DFT results

compound; symmetry; functional; static powder SHG coefficient [pm/V]; static SHG coefficient d for parallel polarizations in the optimal direction [pm/V]
monoclinic Al2Mg4Te7; Cc; r2SCAN, static, by perturbation theory; 9.17; 18.64